crystal & space group & system & method & result \\
\hline
In0.5Ga0.5Sb/In0.375Al0.625Sb on In0.5Ga0.5Sb(001) & - & - & HSE06+SOC & CBO (In$_{0.375}$Al$_{0.625}$Sb − In$_{0.5}$Ga$_{0.5}$Sb) 0.688 eV; VBO (In$_{0.5}$Ga$_{0.5}$Sb − In$_{0.375}$Al$_{0.625}$Sb) 0.266 eV; calculated energy gap of In$_{0.5}$Ga$_{0.5}$Sb 0.241 eV; calculated energy gap of In$_{0.375}$Al$_{0.625}$Sb 1.195 eV \\
Te$_{2}$SO$_{7}$(010) on BaTe$_{2}$(100) & - & - & r²SCAN+rVV10 & work of separation 0.33 J m⁻²; d$_{min}$ (film–substrate) 2.68 Å; dipole potential step across the interface 2.37 eV \\
Tl4TiO4 & I-4 & (110) surface & r²SCAN+rVV10 & E$_{surf}$ 0.2 J m⁻² \\
tetragonal perovskite cesium lead iodide dibromide & P4/mbm & - & r²SCAN+rVV10 & atomic volume 42 A^3/atom \\
Zr3RuO & Pnma & - & r2SCAN & B$_{0}$ 167 GPa \\
Tl2Fe2Cl7 & Cm & - & r²SCAN+U+rVV10 & K/G 2.68; speed of sound (longitudinal) 1.86 km/s; transverse sound velocity 0.93 km/s; average sound speed v$_{avg}$ 1.04 km/s; Debye temperature T$_{D}$ 100 K; lower limit of lattice thermal conductivity 0.21 W m⁻¹ K⁻¹ \\
Fe$_{6}$CoPd & R-3m & - & r2SCAN & Pd quadrupolar coupling constant C$_{Q}$ (absolute value) 14.5 MHz; highest nuclear quadrupole resonance frequency of palladium 4.34 MHz \\
monoclinic GaAlO3 & C2/m & - & HSE06 & HSE06 minimum same-k energy spacing from the lowest conduction band to the next near the conduction band minimum (up to 5 eV) 2.37 eV \\